Calculated properties

* hexagonal Ni2ScLi3 (space group P6/mmm): r²SCAN enthalpy of formation 0.03 eV/atom
* monoclinic Cs4GeSiS6 (space group Cm): r²SCAN+rVV10 K/μ 2.35, v_l 2.92 km s⁻¹, shear wave velocity 1.52 km s⁻¹, average acoustic velocity 1.70 km s⁻¹, Debye temperature 158 K, κ_min 0.32 W/m-K
* Li6Nb2O7 (space group P-1), holes: r²SCAN + SOC (remark: The undoped crystal's own electrons and holes change the coefficient by 10 μV/K or more up to 10¹⁹ per cm³ at 600 K and up to 10²⁰ at 900 K, and the second set's often at heavier doping and lower temperature too. Those values hang on the gap, and on giving electrons and holes the same relaxation time. r2SCAN usually makes a gap too narrow. HSE06 gives these bands a gap of 1.28 eV) maximum S²σ/τ at 300 K 24 ×10¹⁰ W/(m K² s), maximum S²σ/τ at 600 K 45 ×10¹⁰ W/(m K² s), maximum S²σ/τ at 900 K 55 ×10¹⁰ W/(m K² s)
* scheelite CrHoO4: r²SCAN+U single-crystal elastic constant C16 -30.4 GPa
* tetragonal Ni2La3P2N3 (space group I4/mmm): r²SCAN main component V_zz of the EFG tensor at Ni -0.94 ×10²¹ V/m², Ni quadrupolar asymmetry parameter η_Q 0.00, abs(C_Q) for Ni 3.67 MHz, highest-frequency Ni NQR line 1.83 MHz, main component V_zz of the EFG tensor at P 3.50 ×10²¹ V/m², P quadrupolar asymmetry parameter η_Q 0.00
* orthorhombic CrW3B2 (space group Fmm2): r²SCAN electronic DOS at the Fermi energy 0.63 per eV per atom
* monoclinic AuCaBa (space group P21/c): r²SCAN main component V_zz of the EFG tensor at Ba 3.95 ×10²¹ V/m², Ba quadrupolar asymmetry parameter η_Q 0.52, abs(C_Q) for Ba 22.6 MHz, highest-frequency Ba NQR line 11.8 MHz, main component V_zz of the EFG tensor at Ca 2.66 ×10²¹ V/m², Ca quadrupolar asymmetry parameter η_Q 0.24
* trigonal Mo3Ba6O14 (space group P3): r²SCAN+U first-neighbor distance r(Mo–O) 1.77 angstrom, first-neighbor distance r(Ba–O) 2.58 angstrom
* orthorhombic Au2TiSc (space group Pmma): LDA magnetic moment 0.00 μ_B/atom
* monoclinic ordered In0.125Al0.875N (space group Cm), N_In: HSE photoluminescence linewidth at 300 K for recombination of a valence-band hole with the defect in charge state 0 0.65 eV
* monoclinic ordered Ga2Se0.5S2.5 (space group Cm): HSE06+D3(BJ) m_h* (harmonic average over directions) 0.592 m0, frequency of the highest optical mode at Γ in the computed cell 408.8 cm⁻¹, alloy formation enthalpy from the Cmc21 parent compounds Ga2S3 and Ga2Se3 8.681 meV per atom
* α-Si3N4, Ca_Si, Wyckoff 6c, x = 0.08, y = 0.51, z = 0, in the chemical potential limit that most favors the defect: r²SCAN with HSE06 band edges defect formation energy at the valence band maximum (q = -1) 7.21 eV, defect formation energy at the valence band maximum (q = -2) 10.34 eV
* monoclinic GaCa2Ge3 (space group Cm): r²SCAN reflectance dip wavelength 500 nm, reflectance at the local minimum of the reflection spectrum 52 %
* rhombohedral LuOF (space group R-3m): HSE electron effective mass 0.41 m0
* tetragonal VPbO2H (space group P4/mmm): r²SCAN+rVV10 (remark: not the ground state) enthalpy of formation -1.45 eV/atom
* rock-salt CaTe: GGA-PBEsol modulus of elasticity in shear (isotropic) 25.4 GPa, isotropic Young's modulus 63.0 GPa, aggregate Poisson's ratio 0.240, C11 93.5 GPa, C12 13.8 GPa, C13 13.8 GPa